Calculated properties

## amorphous Mg0.6Zr0.4O1.4 on monolayer MoS2
dielectric-dependent PBE0 results
remark: a learned potential made the glass; this method failed its lab check
calculated insulator band gap: 6.017 eV

## amorphous Nb0.9Al0.1O2.4 on top of GaN
dielectric-dependent PBE0 results
remark: a learned potential made the glass
calculated insulator band gap: 5.352 eV